First-principles data

compound, symmetry, system, experiment, functional, remark, result
BiHfO6Sb, No. 163, "(10-10) slab, outermost layer a half layer of Bi2O4, subsurface HfSb", -, r²SCAN, -, surface energy per unit area 1.24 J m-2
Zr2PdPt, Amm2, -, -, r²SCAN, -, unscreened Drude ħω_p 3.64 eV; smallest eigenvalue of the unscreened plasma frequency tensor 3.30 eV; lowest bulk plasmon energy 13.53 eV; quasi-static Q_LSPR (−ε1/ε2) at 633 nm 0.08; percentage of solar radiation absorbed by an opaque slab 43 %; daylight transmission at 10 nm thickness 27 %
Co2CuO4, No. 74, T = 600 K, -, r2SCAN+U, -, ω at 50% κph accumulation (100 nm grains) 112 cm^-1; ω at 90% κph accumulation (100 nm grains) 280 cm^-1
FKSe2Zr, No. 11, -, -, r2SCAN+rVV10, -, potassium electric field gradient (Vzz) 1.14 ×10²¹ V/m²; (Vxx − Vyy)/Vzz at the K site 0.13; K NQCC (absolute value) 1.67 MHz; K NQR frequency ν_NQR (highest line) 0.836 MHz; zirconium electric field gradient (Vzz) -6.01 ×10²¹ V/m²; (Vxx − Vyy)/Vzz at the Zr site 0.07
CuIrSnTi, No. 216, -, -, r2SCAN + spin-orbit coupling, -, spin splitting ΔEVB 0.00 meV; spin splitting of the conduction band 27 meV; linear spin-splitting coefficient of the conduction band 0.16 eV Å
I4Tl2Zn, No. 4, -, -, r2SCAN+rVV10, -, hull distance 1 meV/atom; cohesive energy 2.45 eV per atom; D_calc 6.02 g/cc; E_form (SOC) -0.653 eV per atom
Au4Ge3La2Zn, No. 115, -, -, r²SCAN, -, B0 102 GPa
O6RhRuSr2, No. 12, -, -, r²SCAN, -, volume per atom 12.8 Å³ per atom
AgCu7, No. 123, -, -, r²SCAN, -, resistivity at 300 K with current parallel to a 2.1 μΩ cm; resistivity parallel to c at 300 K 2.3 μΩ cm
Ba2O8Ti3Y, No. 123, -, -, r2SCAN+U, -, "Drude plasma frequency 1.88 eV; Fermi velocity vF (rms) 2.84 ×10⁵ m/s; interconnect figure of merit ρλ 41.9 ×10⁻¹⁶ Ω m²; lowest plasma frequency ωp 0.56 eV; ωp,max 2.27 eV; ρ0λ along the best axis 29.4 ×10⁻¹⁶ Ω m²"
Mg2NiO3, No. 12, -, -, r2SCAN+U, -, nickel electric field gradient (Vzz) 0.066 ×10²¹ V/m²; (Vxx − Vyy)/Vzz at the Ni site 0.47; Ni NQCC (absolute value) 0.260 MHz; Ni NQR frequency ν_NQR (highest line) 0.135 MHz
Cl6HgNa2Tl, No. 146, -, -, r2SCAN+rVV10, -, density of states at the Fermi level with spin-orbit coupling 0.31 per eV per atom
AgGaS5Zn3, No. 1, -, -, r²SCAN, -, dE_g/dP 57.2 meV/GPa; calculated ∂Eg/∂(ln V) -4.23 eV; calculated rate of change of the minimum vertical gap with the natural logarithm of volume -4.23 eV; inverse volume compressibility 73.8 GPa
AlBa2Ir3O12, No. 166, -, -, r²SCAN, -, magnetization M 0.00 Bohr magnetons per atom
Co3Fe3Pd2, No. 156, -, -, HSE, doubtful: it includes the strain energy of another functional's geometry, formation energy -0.06 eV per atom
Al5Ga3Rh6, No. 6, -, -, HSE, doubtful: it includes the strain energy of another functional's geometry, formation energy -1.01 eV per atom
Al2Ir3Ti, No. 123, -, -, r²SCAN, -, B0 250 GPa
Hf3N2O3, No. 36, -, -, r²SCAN, -, ⟨q_Bader⟩(Hf) 2.58 e; ⟨q_Bader⟩(O) -1.40 e; ⟨q_Bader⟩(N) -1.77 e
Fe3O4, No. 74, -, "Fe3O4 (inverse spinel, Fd-3m): refractive index 2.42", PBEsol+U, has imaginary modes, electronic dielectric constant 8.19; index of refraction (n) 2.86; Δn 0.183; normal-incidence reflectance below the band gap 0.232; αe 12.5 Å³ per formula unit; highest polar longitudinal optical phonon frequency 653 cm^-1
CrNb2, No. 140, -, -, HISS, -, calculated electronic band gap 0.00 eV
TaRuCoGa, F-43m, +2% biaxial strain in the (111) plane, -, OFR2, -, volume per atom 14.0 Å³ per atom
Ba2TiGe2O8, P4bm, -, -, r²SCAN, -, stiffness matrix element C11 157 GPa; stiffness matrix element C12 89.4 GPa; stiffness matrix element C13 43.4 GPa; stiffness matrix element C33 89.4 GPa; stiffness matrix element C44 0.9 GPa; stiffness matrix element C66 54.7 GPa
Ca2BiVO6, Cmc21, Bi on Ca's site, -, HSE, -, (+/0) charge transition level above the VBM 2.77 eV; (+/0) charge transition level below the CBM 1.43 eV; (0/−) charge transition level above the VBM 4.14 eV; (0/−) charge transition level below the CBM 0.06 eV
orthorhombic hafnium disilicide (010)/hexagonal aluminum nitride (11-20) stack, -, -, -, r2SCAN+rVV10 with HSE06 band edges, this method failed a lab check: a barrier's change between two metals on one substrate, Ec − EF at the interface 2.18 eV; EF − Ev at the interface 3.46 eV